First-principles data

Calculations on MgAl<sub>2</sub>Te<sub>4</sub> (I-4, no. 82) with r2SCAN+rVV10 and r2SCAN yield a Fröhlich polaron coupling constant for holes of 1.18, an E<sub>bind</sub> of the hole polaron of 42 meV, an effective mass of the hole polaron of 1.9 m_0 and an effective LO phonon energy ħω_LO of 35 meV.
Calculations on ZrTi<sub>2</sub>Te<sub>6</sub> (P-31m, no. 162) with r2SCAN+rVV10 yield a V/N of 28.5 Å^3/atom.
Calculations on Tl<sub>5</sub>V<sub>2</sub>Cl<sub>12</sub> (P-1, no. 2) with r2SCAN+U+rVV10 yield a Néel temperature of 91 K, a T<sub>MF</sub> of 223 K, a Curie-Weiss temperature θ<sub>CW</sub> of 173 K, a width of the magnon spectrum of 145 meV, a spin-wave velocity v<sub>sw</sub> (maximum) of 12 km s⁻¹ and a minimum spin-wave velocity of 8.3 km s⁻¹.
With r2SCAN, we obtain for CaZnAl (C2/m, no. 12) a V/N of 21.5 Å^3/atom.
With r2SCAN+rVV10, we obtain for a-Al<sub>0.71</sub>Si<sub>0.15</sub>Ca<sub>0.14</sub>O<sub>1.5</sub> (remark: a learned potential made the glass) a harmonic heat capacity at 500 K of 0.978 J/(g K) and a harmonic heat capacity at 600 K of 1.03 J/(g K).
With r2SCAN, we obtain for Co<sub>2</sub>WGa (P4/mmm, no. 123) a formation enthalpy of -0.05 eV/atom.
With r2SCAN, we obtain for TaVIr<sub>6</sub>Al<sub>4</sub> (I4/mmm, no. 139) (+1.2% uniaxial strain along [001]) (remark: without LO-TO splitting) a maximum zone-center phonon frequency (no LO-TO splitting) of 394 cm-1.
Calculations on Y<sub>2</sub>NiIr (P2<sub>1</sub>/m, no. 11) with r2SCAN yield an unscreened Drude plasma energy of 3.47 eV, a minimum unscreened ħω_p over polarizations of 2.77 eV, a lowest plasmon energy of 13.38 eV, a plasmonic figure of merit −ε′/ε″ at 633 nm of 0.10, a solar absorptance of an opaque sample of 42 % and a visible light transmission (VLT) through a 10 nm film of 20 %.
Calculations on P4/nmm LaOF(001)/R-3m CuCrO<sub>2</sub>(1-102) with r2SCAN+rVV10 yield a W<sub>sep</sub> of 1.58 J m⁻², a minimum distance across the interface d<sub>min</sub> of 1.96 Å and an interface dipole Δ of -0.486 eV.
Calculations on Zn5SeTe4 (R3m) with PBEsol yield a conduction-band effective mass of 0.10 m_0.
With r2SCAN+rVV10, we obtain for PdBi<sub>2</sub> (Fm-3m, no. 225) a CIELAB lightness L* of 84, a colour parameter a* of -1, a CIELAB b* (+ yellow, − blue) of -4 and a C* (CIELAB color) of 5.
With vdW-DF3-opt2, we obtain for Cs<sub>2</sub>Cl (R-3m, no. 166) a V/N of 60.7 Å^3/atom.
With r2SCAN+U, we obtain for CaV<sub>4</sub>O<sub>9</sub> (P4/n, no. 85) an energy separation to the next valence band of the same spin of 0.00 eV.
Calculations on lead diiodate (Pbcn, no. 60) with r2SCAN+rVV10 yield a conduction-band effective mass of 0.57 m_0.
Measurements on Ni (Fm-3m) find a bulk modulus of 188 GPa (fcc, 0 K). Calculations on Ni (Fm-3m) with r2SCAN yield a bulk modulus K of 220 GPa.
With HSE06, we obtain for Pb<sub>4</sub>Hf<sub>3</sub>TiO<sub>12</sub> (Pm, no. 6) a high-frequency dielectric constant ε<sub>∞</sub> of 5.18, a lowest zone-center optical phonon frequency of 31 cm-1 and a frequency of the highest optical mode at the Γ point (LO–TO splitting included) of 794 cm-1.
Calculations on RbOsF6 (R-3m) with MS-B86bl yield a total magnetic moment per atom of 0.38 μ_B/atom.
Calculations on Ta<sub>3</sub>Sb<sub>2</sub> (R-3m, no. 166) with MACE-MPA-0 (machine-learned potential) yield a formation enthalpy of 0.01 eV/atom.
Calculations on MoSeS (P-6m2) with r2SCAN+rVV10 yield a mean Mo on-site force constant of 383 N/m, a mean Se on-site force constant of 199 N/m and a mean S on-site force constant of 197 N/m.
Calculations on n-type carriers in D023 hafnium trialuminide with r2SCAN+SOC (remark: The undoped crystal's own electrons and holes change the coefficient by 10 μV/K or more up to 10²¹ per cm³ at 300 K, up to 10²¹ at 600 K and up to 10²¹ at 900 K, and the second set's often at heavier doping and lower temperature too. Those values, of which some even have their sign reversed, hang on the overlap, and on giving electrons and holes the same relaxation time) yield a thermoelectric power at 300 K and a carrier density of 1e+18 cm⁻³ of 1 μV K⁻¹, a thermoelectric power at 300 K and a carrier density of 1e+19 cm⁻³ of 1 μV K⁻¹ and a thermoelectric power at 300 K and a carrier density of 1e+20 cm⁻³ of 1 μV K⁻¹.
With HSE06, we obtain for a molybdenum-on-selenium antisite defect (Mo<sub>Se</sub>) in 2H-molybdenum(IV) selenide (remark: The perfect crystal gains by a distortion that a defect or a carrier set off in another calculation, so it is probably unstable at 0 K, and these numbers are for the undistorted form) a (1+/0) CTL above the VBM of 0.45 eV, a (1+/0) CTL below the CBM of 1.02 eV, a (0/1-) CTL above the VBM of 0.97 eV and a (0/1-) CTL below the CBM of 0.51 eV.
Calculations on CoZr<sub>4</sub>S<sub>8</sub> (C2/m, no. 12) with r2SCAN yield a Co 3d contribution to N(E<sub>F</sub>) in states per eV per Co atom of 0.27, a Zr 4d contribution to N(E<sub>F</sub>) in states per eV per Zr atom of 0.72 and a S 3p contribution to N(E<sub>F</sub>) in states per eV per S atom of 0.090.
With r2SCAN+rVV10, we obtain for Sr2IrAl (R3m) a shortest Ir–Al distance of 2.46 Å, a shortest Sr–Al distance of 3.27 Å and a shortest Sr–Ir distance of 3.27 Å.
With HSE06, we obtain for Cr4Zr3NbF24 (Pm) a calculated band gap E<sub>g</sub> of 2.46 eV.